First-principles data

compound, space group, system, theory, remark, result
3C-SiC, -, carbon–aluminum complex (C_Si–Al_Si), HSE, -, transition level above valence band (+1/0) 0.03 eV; transition level below conduction band (+1/0) 2.20 eV; transition level above valence band (0/-1) 0.46 eV; transition level below conduction band (0/-1) 1.77 eV
C7H5N4Tl, C2/c, -, r²SCAN + spin-orbit coupling, -, valence spin splitting 0.00 meV; valence spin splitting coefficient α 0.00 eV Å; conduction spin splitting 0.00 meV; conduction spin splitting coefficient α 0.00 eV Å
BaAg2GeTe3S, P1, -, r²SCAN + spin-orbit coupling, "The undoped crystal's own electrons and holes change the coefficient by 10 μV/K or more up to 10¹⁹ per cm³ at 600 K and up to 10¹⁹ at 900 K, and the second set's often at heavier doping and lower temperature too. Those values, of which some even have their sign reversed, hang on the gap, and on giving electrons and holes the same relaxation time. r2SCAN usually makes a gap too narrow. HSE06 gives these bands a gap of 0.65 eV", undoped Seebeck coefficient with scattering by density of states (300 K) -123 μV/K; undoped Seebeck coefficient with scattering by density of states (600 K) -88 μV/K; undoped Seebeck coefficient with scattering by density of states (900 K) -68 μV/K
lanthanum cobalt aluminum carbide La2Co2AlC, Immm, -, r²SCAN, -, resistivity times mean free path along worst axis 30.7 ×10⁻¹⁶ Ω m²